| crystal | space group | method | result |
|---|---|---|---|
| Hf<sub>3</sub>SiO<sub>8</sub> | #121 | SevenNet-0 (machine-learned potential) | volume of the unit cell (Z = 2) 256.2 Å³ |
| CaYCu4 | F-43m | HSE06 | volume of the unit cell 426.2 Å³; number of formula units Z 4 |